First-principles data

crystal  symmetry  case  functional  result
Sr2Pt3AuPb4  No. 115  -  SevenNet-l3i5 (machine-learned potential)  lowest optical phonon at the zone centre (negative if imaginary) -34.07 cm⁻¹
Ca5Pd  No. 189  -  DFT (r2SCAN)  lowest optical phonon at the zone centre (negative if imaginary) -41.92 cm⁻¹
Ba2ScAuO6  No. 225  -  vdW-DF3-opt1  lowest optical phonon at the zone centre (negative if imaginary) 108.0 cm⁻¹
ZrNbAl4  No. 216  -  DFT (r2SCAN)  lowest optical phonon at the zone centre (negative if imaginary) 153.6 cm⁻¹
Ti6AgAl  No. 187  -  PET-OMat-S (machine-learned potential)  lowest optical phonon at the zone centre (negative if imaginary) 112.7 cm⁻¹
Ba2Al7Ge  No. 115  -  DFT-PBEsol  lowest optical phonon at the zone centre (negative if imaginary) 51.64 cm⁻¹; resistivity from phonons at 300 K (in the basal plane) 17.39 μΩ cm; resistivity from phonons at 300 K (along c) 162.2 μΩ cm; electron-phonon coupling constant λ 0.374; electrons' mean free path at 300 K 9.447 nm
Ti4B2PSe  No. 187  -  DFT-PBEsol  lowest optical phonon at the zone centre (negative if imaginary) 143.9 cm⁻¹; resistivity from phonons at 300 K (in the basal plane) 28.27 μΩ cm; resistivity from phonons at 300 K (along c) 43.07 μΩ cm; electron-phonon coupling constant λ 0.422; electrons' mean free path at 300 K 4.399 nm
BeZn4S4Te  R3m  -  DFT (r2SCAN)  lowest optical phonon at the zone centre (negative if imaginary) 39.01 cm⁻¹
K2AcSbS4  No. 10  -  DFT (r2SCAN)  lowest optical phonon at the zone centre (negative if imaginary) -114.9 cm⁻¹; mean electronic relative permittivity 5.665; long-wavelength refractive index (mean over directions) 2.380
MgCuNi2C  No. 123  -  DFT (r2SCAN)  lowest optical phonon at the zone centre (negative if imaginary) 120.0 cm⁻¹
hcp Au  -  -  vdW-DF-C09  lowest optical phonon at the zone centre (negative if imaginary) 49.12 cm⁻¹
In2Al3As4Sb  No. 160  -  DFT-PBEsol  lowest optical phonon at the zone centre (negative if imaginary) 32.46 cm⁻¹; mean lattice thermal conductivity at 300 K 14.61 W/(m K); lattice thermal conductivity across the c axis at 300 K 17.30 W/(m K); mean lattice thermal conductivity at 300 K with a single isotope of each element 14.65 W/(m K)
TiSeTe  No. 186  at the lattice parameters of ZrSeTe  r2SCAN+D3(BJ)  lowest optical phonon at the zone centre (negative if imaginary) 11.19 cm⁻¹
Li2CsI3  No. 115  at p = 4 GPa  DFT-PBEsol  lowest optical phonon at the zone centre (negative if imaginary) 28.94 cm⁻¹; mean electronic relative permittivity 3.840; long-wavelength refractive index (mean over directions) 1.960; birefringence (extraordinary less ordinary index) 0.003
Ta8Si3C  P422  -  MACE-MPA-0 (machine-learned potential)  lowest optical phonon at the zone centre (negative if imaginary) -151.8 cm⁻¹
KGaSe2  No. 15  (001) plane strained biaxially by +0.8%  DFT-PBEsol  lowest optical phonon at the zone centre (negative if imaginary) 25.66 cm⁻¹; mean electronic relative permittivity 4.785; long-wavelength refractive index (mean over directions) 2.187
In3AlP3Sb  Pmm2  +3% biaxial strain in the (100) plane, other dimensions held  hybrid DFT (HSE06)  lowest optical phonon at the zone centre (negative if imaginary) 65.43 cm⁻¹
WTa3C4  Amm2  -  DFT-PBEsol  lowest optical phonon at the zone centre (negative if imaginary) 84.69 cm⁻¹
CdGeSe2  No. 123  -  hybrid DFT (HSE06)  lowest optical phonon at the zone centre (negative if imaginary) -121.0 cm⁻¹
Nb3Rh  Pm-3n  +1.5% biaxial strain in the (001) plane  HSE12+SOC  lowest optical phonon at the zone centre (negative if imaginary) 105.6 cm⁻¹
MgLaAuGe2  No. 119  -  HSE03  lowest optical phonon at the zone centre (negative if imaginary) 31.81 cm⁻¹
Si4GeC3  No. 215  -  DFT-PBEsol  lowest optical phonon at the zone centre (negative if imaginary) 197.6 cm⁻¹
AlIn3N2PAs  P1  -  hybrid DFT (HSE06)  lowest optical phonon at the zone centre (negative if imaginary) 83.34 cm⁻¹
WHf3Te8  P-6m2  -  optB88-vdW  lowest optical phonon at the zone centre (negative if imaginary) -32.36 cm⁻¹
alpha-B  R-3m  -  hybrid DFT (HSE06)  lowest optical phonon at the zone centre (negative if imaginary) 503.3 cm⁻¹
YSbOS2  P4/nmm  -  HSE06+D3(BJ)  lowest optical phonon at the zone centre (negative if imaginary) -174.5 cm⁻¹
K2CdZrO4  No. 82  at the lattice parameters of K2CdTiO4  DFT (r2SCAN)  lowest optical phonon at the zone centre (negative if imaginary) 103.4 cm⁻¹; mean electronic relative permittivity 3.159; long-wavelength refractive index (mean over directions) 1.777; birefringence (extraordinary less ordinary index) -0.046
NaYLuF7  Amm2  -  PET-MAD-S 1.6+D3(BJ) (machine-learned potential)  lowest optical phonon at the zone centre (negative if imaginary) -101.2 cm⁻¹
Ti2GaC  No. 160  -  HSE12s  lowest optical phonon at the zone centre (negative if imaginary) 119.8 cm⁻¹
MgCdSn2SbAs3  Cm  -  PET-OMat-S (machine-learned potential)  lowest optical phonon at the zone centre (negative if imaginary) 46.03 cm⁻¹
AlGe2Sb  No. 122  (001) plane strained biaxially by -0.8%  DFT-PBEsol  lowest optical phonon at the zone centre (negative if imaginary) 55.53 cm⁻¹
PdNb2Se6  No. 12  at the lattice parameters of PdNb2S6  r2SCAN+rVV10  lowest optical phonon at the zone centre (negative if imaginary) 73.78 cm⁻¹